DFT results

## intermetallic Sc4IrPd2Ag (space group R-3m)
r²SCAN results
hull distance: 6 meV per atom
E_coh per atom: 5.10 eV atom⁻¹
density of states at the Fermi level: 0.52 per eV per atom
unenhanced Sommerfeld coefficient γ: 9.84 mJ/(mol K²)
density ρ: 7.98 g/cm^3
formation energy per atom including spin-orbit coupling: -0.811 eV atom⁻¹

## hafnium zirconium germanide (Hf3Zr2Ge3) (space group P63/mcm)
r²SCAN results
hull distance: 27 meV per atom
E_coh per atom: 6.04 eV atom⁻¹
density of states at the Fermi level: 0.41 per eV per atom
unenhanced Sommerfeld coefficient γ: 7.60 mJ/(mol K²)
density ρ: 10.06 g/cm^3
formation energy per atom including spin-orbit coupling: -0.781 eV atom⁻¹

## Ca3Pt2Bi3 (space group Cmcm)
r²SCAN+rVV10 results
hull distance: 36 meV per atom
E_coh per atom: 4.16 eV atom⁻¹
density of states at the Fermi level: 0.31 per eV per atom
unenhanced Sommerfeld coefficient γ: 5.76 mJ/(mol K²)
density ρ: 9.16 g/cm^3
formation energy per atom including spin-orbit coupling: -0.795 eV atom⁻¹

## intermetallic Ti2Ni2CuAl5 (space group P4/mbm)
r²SCAN results
hull distance: 98 meV per atom
E_coh per atom: 4.51 eV atom⁻¹
density of states at the Fermi level: 0.33 per eV per atom
unenhanced Sommerfeld coefficient γ: 7.8 mJ/(mol K²)
density ρ: 4.82 g/cm^3

## AgAu4Ga (space group Imma)
r²SCAN results
hull distance: 48 meV per atom
E_coh per atom: 3.30 eV atom⁻¹
density of states at the Fermi level: 0.29 per eV per atom
unenhanced Sommerfeld coefficient γ: 4.14 mJ/(mol K²)
density ρ: 15.21 g/cm^3
formation energy per atom including spin-orbit coupling: -0.067 eV atom⁻¹

## intermetallic Ba4MgAg3 (space group Pmm2)
r²SCAN results
hull distance: 28 meV per atom
E_coh per atom: 2.50 eV atom⁻¹
density of states at the Fermi level: 0.75 per eV per atom
unenhanced Sommerfeld coefficient γ: 14.16 mJ/(mol K²)
density ρ: 4.84 g/cm^3

## titanium niobium oxide (TiNb2O6) (space group C2)
r²SCAN+U results
hull distance: 45 meV per atom
density of states at the Fermi level: 0.23 per eV per atom
unenhanced Sommerfeld coefficient γ: 4.86 mJ/(mol K²)
density ρ: 5.39 g/cm^3

## intermetallic Rh4Ir3Zn (space group C2/m)
r²SCAN results
hull distance: 26 meV per atom
E_coh per atom: 5.68 eV atom⁻¹
density of states at the Fermi level: 0.73 per eV per atom
unenhanced Sommerfeld coefficient γ: 13.84 mJ/(mol K²)
density ρ: 15.8 g/cm^3
formation energy per atom including spin-orbit coupling: -0.111 eV atom⁻¹

## yttrium rhodium boride (YRh4B4) (space group P42/nmc)
r²SCAN results
hull distance: 19 meV per atom
E_coh per atom: 6.27 eV atom⁻¹
density of states at the Fermi level: 0.47 per eV per atom
unenhanced Sommerfeld coefficient γ: 9.99 mJ/(mol K²)
density ρ: 8.64 g/cm^3
experiment: Sommerfeld coefficient 21.96 mJ/(mol K²) (CeCo4B4 type, heat capacity)

## CuNiPdSe4 (space group Imma)
r²SCAN results
hull distance: 0.0 meV per atom
E_coh per atom: 3.57 eV atom⁻¹
density of states at the Fermi level: 0.42 per eV per atom
unenhanced Sommerfeld coefficient γ: 6.93 mJ/(mol K²)
density ρ: 6.66 g/cm^3

## intermetallic Zr2NiPd3Al2 (space group P3m1)
r²SCAN results
hull distance: 17 meV per atom
E_coh per atom: 5.23 eV atom⁻¹
density of states at the Fermi level: 0.67 per eV per atom
unenhanced Sommerfeld coefficient γ: 12.56 mJ/(mol K²)
density ρ: 7.75 g/cm^3

## intermetallic Lu2CoGa3 (space group P-3m1)
r²SCAN results
hull distance: 15 meV per atom
E_coh per atom: 4.23 eV atom⁻¹
density of states at the Fermi level: 0.28 per eV per atom
unenhanced Sommerfeld coefficient γ: 3.96 mJ/(mol K²)
density ρ: 9.51 g/cm^3

## Ni2CrSe4 (space group Imma)
r²SCAN results
hull distance: 23 meV per atom
E_coh per atom: 3.78 eV atom⁻¹
density of states at the Fermi level: 0.40 per eV per atom
unenhanced Sommerfeld coefficient γ: 6.51 mJ/(mol K²)
density ρ: 6.15 g/cm^3

## CaYNi2Si4 (space group Amm2)
r²SCAN results
hull distance: 0.0 meV per atom
E_coh per atom: 5.02 eV atom⁻¹
density of states at the Fermi level: 0.33 per eV per atom
unenhanced Sommerfeld coefficient γ: 6.24 mJ/(mol K²)
density ρ: 4.54 g/cm^3

## intermetallic Nb2CuIn (space group P4/mmm)
r²SCAN results
hull distance: 60 meV per atom
E_coh per atom: 4.80 eV atom⁻¹
density of states at the Fermi level: 0.81 per eV per atom
unenhanced Sommerfeld coefficient γ: 7.60 mJ/(mol K²)
density ρ: 8.85 g/cm^3

## Nb6CrRu (space group I4/mmm)
r²SCAN results
hull distance: 72 meV per atom
E_coh per atom: 6.11 eV atom⁻¹
density of states at the Fermi level: 0.62 per eV per atom
unenhanced Sommerfeld coefficient γ: 11.76 mJ/(mol K²)
density ρ: 8.89 g/cm^3